First-principles data

Crystal	Symmetry	Method	Result
IrB	Cmcm	DFT (PBEsol)	volume of the conventional unit cell 177.9 Å³; number of atoms in the cell 16
C7H8N4Te	#4	r2SCAN+D3(BJ)	volume of the conventional unit cell (Z = 2) 439.4 Å³